Computed values

* amorphous SiTaON (18.4 at.% Si, 13.9 at.% Ta, 60.3 at.% O and 7.5 at.% N): a learned potential mass per unit volume 4.410 g/cc, atomic density (N) 64.826 atoms/nm³, cation coordination number (average) 4.481
* Be₃PON₃ (space group Cmc2₁): r2SCAN+rVV10 theoretical density 3.19 g/cc, formation energy ΔEcp relative to the most competing phases 14 meV/atom, atomization energy per atom 5.72 eV atom⁻¹
* AgFeV₂O₇ (space group P1̄): r2SCAN+U theoretical density 4.42 g/cc, formation energy ΔEcp relative to the most competing phases -3 meV/atom
* La₂Fe₃Sn₅ (space group I4̄2m): r²SCAN theoretical density 7.62 g/cc, formation energy ΔEcp relative to the most competing phases 258 meV/atom, atomization energy per atom 4.01 eV atom⁻¹, N(EF) 0.41 per eV per atom